Calculated properties

Crystal  Case  Method  Remark  (1−/0) thermodynamic transition level above the valence band edge [eV]  (1−/0) thermodynamic transition level below the conduction band edge [eV]
9R-BaSiO3  potassium substituting for barium, 6c site (0, 0, 0.21)  DD-RSH-CAM  further charges may be stable  1.55  5.33